Au2InAl (space group P21/m) was studied in r2SCAN (remark: metallic, and in good metals electrons carry most of the heat), where its Pugh ratio (K/G) equals 4.45, its longitudinal wave velocity equals 3.28 km s⁻¹, its shear sound velocity equals 1.37 km s⁻¹, its average sound velocity equals 1.54 km s⁻¹, its Debye temperature (Θ_D) equals 172 K and its minimum phonon thermal conductivity equals 0.47 W m⁻¹ K⁻¹.

CePt4 (space group I4/mmm) was studied in optPBE-vdW, where its optical reflectance for 589 nm light equals 61.76 %, its refractive index n (λ = 589 nm) equals 3.492, its extinction coefficient k at 589 nm equals 4.043, its refractive index n (λ = 193 nm) equals 1.281 and its extinction coefficient k at 193 nm equals 1.856.

Within PBEsol, Nb1 O8 Sc1 Si2 (space group I4̄) is found to have a lowest q = 0 optical phonon frequency ν_opt (minus sign if imaginary) of 214.2 cm⁻¹, an average high-frequency dielectric constant of 5.145, a κ_l,avg (300 K) of 11.24 W m⁻¹ K⁻¹, a κ_ph(300 K) perpendicular to the c axis of 12.87 W m⁻¹ K⁻¹, a c-axis lattice thermal conductivity at 300 K of 7.981 W m⁻¹ K⁻¹ and a κ_l,avg (300 K, no isotope scattering) of 11.26 W m⁻¹ K⁻¹.

Ga5 La2 Pt1 (space group Cmcm) was studied in r2SCAN, where its 5d-projected local density of states at the Fermi level per eV per lanthanum atom equals 0.44, its 4f-projected local density of states at the Fermi level per eV per lanthanum atom equals 0.067, its 5d-projected local density of states at the Fermi level per eV per platinum atom equals 0.17, its 4s-projected local density of states at the Fermi level per eV per gallium atom equals 0.019 and its 4p-projected local density of states at the Fermi level per eV per gallium atom equals 0.20.

Al1 Cu1 Hg1 Te4 Zn1 (space group I4̄) was studied in r2SCAN+rVV10, where its formation energy from the elements equals -0.37 eV atom⁻¹.

C12H12N8NiO (space group P-1) was studied in r2SCAN+rVV10, where its cell volume per atom equals 10.4 Å³ per atom.

Within r2SCAN+rVV10 with HSE06 band edges, a Te-on-Sb antisite (Te_Sb) in La1 Sb1 Sr1 Te1 (space group R3m) (growth conditions most conducive to defect formation) is found to have a formation energy (E_F = E_g/2) of -0.38 eV.

N and W on each other's sites in W2N (space group P63/mmc) (charge: 0) was studied in r2SCAN (remark: ends as another defect, in which an exchanged atom lies far from the site that it was given), where its close anti-site pair energy equals 9.78 eV.

Pm-3m TmMg(110) on Pnma Ca2GeO4(010) was studied in r2SCAN+rVV10 with HSE06 band edges (remark: this method failed a lab check: a barrier's change between two metals on one substrate; 4f levels left out), where its Schottky barrier height for electrons equals 0.31 eV and its Schottky barrier height for holes equals 5.14 eV.

Mo4 Na4 O16 Pu1 (space group I4₁/a) was studied in r2SCAN, where its C11 equals 74.5 GPa, its C12 equals 29.4 GPa, its C13 equals 35.6 GPa, its C33 equals 70.2 GPa, its C44 equals 21.8 GPa and its C66 equals 19.2 GPa.

Holes in the valence band of kappa-aluminum fluoride was studied in HSE06 + SOC, where its Seebeck coefficient α for a doping density of 1e+18/cm³ at 600 K equals 814 μV K⁻¹, its Seebeck coefficient α for a doping density of 1e+19/cm³ at 600 K equals 616 μV K⁻¹, its Seebeck coefficient α for a doping density of 1e+20/cm³ at 600 K equals 418 μV K⁻¹ and its Seebeck coefficient α for a doping density of 1e+21/cm³ at 600 K equals 220 μV K⁻¹.

Within r2SCAN, Ba1 Cu1 H4 K1 (space group P2₁/m) is found to have an energy above hull (E_hull) of 0.0 meV atom⁻¹, a cohesive energy of 2.70 eV atom⁻¹ and a volumetric mass density of 3.15 g/cc.

Within r2SCAN, Fe2MnAl (space group Immm) is found to have a formation energy from the elements of -0.11 eV atom⁻¹.

Within r2SCAN+rVV10, Ra2ThS6 (space group P42/nmc) is found to have a mean Ra Bader volume of 30.2 Å^3, a mean Th Bader volume of 19.7 Å^3 and a mean S Bader volume of 28.7 Å^3.

Within r2SCAN+rVV10, a La₂Zr₂O₇(110)/SnSb₂Te₄(0001) stack is found to have an interfacial work of separation of 0.26 J m⁻², a shortest nearest-neighbour distance across the interface of 3.22 Å and an interface dipole of -0.01 eV.

Within r2SCAN, Sr7Os4O19 (space group C2/m) is found to have a computed bandgap of 0.00 eV.